First-principles data

Crystal; Symmetry; Theory; Result
trigonal HfTi2C3; P-3m1, #164; PBEsol; "in-plane ρλ product 25.67 10⁻¹⁶ Ω m²; c-axis resistivity scaling figure of merit (ρ_0λ) 21.58 10⁻¹⁶ Ω m²; Hill-averaged Poisson ratio 0.211; longitudinal acoustic velocity (polycrystalline average) 7.913 km/s; polycrystalline transverse sound velocity 4.788 km/s; Debye temperature derived from elastic moduli 715.3 K"
NaNbB2O6; P21; r²SCAN; "self-trapping energy of the electron polaron 0.87 eV; electron polaron level below the CBM 1.89 eV; Nb-centered electron polaron level depth 1.89 eV"